Calculated properties

Task: estimate the r2SCAN+U+rVV10 result for Br1 Co1 O2 Sb1 in P21/m.
Answer: density of states effective mass for electrons 11 m₀, conduction band effective density of states Nc at room temperature 9.2e+20 per cm³, energy separation to the next conduction band of the same spin 0.00 eV, hole effective mass mp* 1.1 m₀, valence band DOS mass 1.5 m₀ and effective density of states for holes at room temperature 4.7e+19 per cm³

Q: What does r²SCAN give for Li4Al3Ge3O12Br in P-43n (at 600 K)?
A: The median mean free path of heat-carrying phonons is 41 nm, the median heat-carrier speed is 2.8 km/s and the median lifetime of the phonons responsible for heat conduction is 12 ps.

Q: What does PBEsol give for MgTlO6I in P312?
A: The frequency of the lowest Γ-point optical mode (negative values denote imaginary frequencies) is 91.67 1/cm.

Task: estimate the r²SCAN result for N3 Sr2 V1 in Cmce.
Answer: formation energy -1.35 eV per atom

Task: estimate the r²SCAN result for La1 Pd2 Sn2 in C2/m.
Answer: ε1 at 633 nm -2.3 and imaginary dielectric function ε2(633 nm) 11

Q: What does vdW-DF-cx give for Au3 Pd1 S8 in P2/m?
A: The calculated band-gap energy is 0.00 eV.

Task: estimate the r²SCAN result for V2W2Al in C2/m.
Answer: average Bader charge of V 0.52 e, average Bader charge of W -0.72 e and average Bader charge of Al 0.41 e

Task: estimate the r2SCAN+U result for MnCr2F8 in I-42m (at 300 K).
Answer: lattice contribution to the thermal conductivity 4.9 W m-1 K-1, lattice contribution to thermal conductivity in the isotopically pure limit 4.9 W m-1 K-1, lattice contribution to the thermal conductivity with 100 nm grains 4.0 W m-1 K-1, lattice thermal diffusivity 1.6 mm²/s, heat capacity at constant volume (Cv) 3.03 MJ/(m³ K) and anharmonic phonon linewidth as a percentage of phonon frequency (weighted by heat capacity) 2.2

Q: What does r2SCAN+rVV10 with HSE06 band edges give for the TiSi2(010) [Fddd]/BaGeO3(001) interface (remark: this method failed a lab check: a barrier's change between two metals on one substrate)?
A: The n-type Schottky barrier is 0.631 eV and the p-type Schottky barrier is 4.87 eV.

Q: What does HSE06 give for Hf-site Ta in a-Al2HfO5 (remark: this method missed its lab check; a learned potential made the glass)?
A: The trap level σ over sites (vertical transition +1 → 0, energies from Ev) is 0.25 eV, the trap level σ over sites (vertical transition 0 → +1, energies from Ev) is 0.12 eV and the trap level σ over sites (vertical transition -1 → 0, energies from Ev) is 0.53 eV.

Q: What does AM05 give for Ge2 Ta1 Ti6 in P-62m?
A: The mean density of states in a window of roughly ±0.2 eV centred on EF is 0.884 states/eV per atom.

Task: estimate the r2SCAN with spin–orbit coupling result for electrons in the conduction band of Ba2 Bi1 Mg1 Sb1 in Cmc21 (remark: The undoped crystal's own electrons and holes change the coefficient by 10 μV/K or more up to 10¹⁸ per cm³ at 900 K, and the second set's often at heavier doping and lower temperature too. Those values hang on the gap, and on giving electrons and holes the same relaxation time. r2SCAN usually makes a gap too narrow. HSE06 gives these bands a gap of 0.82 eV).
Answer: maximum power factor divided by relaxation time at room temperature 3.5 ×10¹⁰ W/(m K² s), maximum power factor divided by relaxation time at 600 K 10 ×10¹⁰ W/(m K² s) and maximum power factor divided by relaxation time at 900 K 19 ×10¹⁰ W/(m K² s)